PBEsol gives NbLiSO (C2/m) a unit-cell volume of 413.6 Å³ and a number of atoms in the cell of 32.
PBE predicts that C1b CoMnSb has a unit-cell volume (12 atoms) of 197.2 Å³ and a volume per atom of 16.43 Å³.
r2SCAN gives Rh₄MnScSb₂ (R3̄m) a unit-cell volume (hexagonal axes, 24 atoms) of 385.4 Å³.
SG4 predicts that NiPd₂SiGe₂ (P4̄m2) has a unit-cell volume (Z = 1) of 86.35 Å³ and a volume per atom of 14.39 Å³.
r2SCAN gives WSc₆O₁₂ (R3̄) a unit-cell volume (hexagonal axes, Z = 3) of 651.3 Å³.
vdW-DF2 gives YIG (Ia3̄d) a unit-cell volume (160 atoms) of 2010 Å³.
PET-OMat-S (machine-learned potential) gives InMoTiC (P6₃mc) a unit-cell volume (Z = 2) of 118.6 Å³.
r2SCAN+rVV10 gives Mn₅BiPb₄Te₁₀ (C2/m) a unit-cell volume of 1156 Å³ and a number of formula units Z of 2.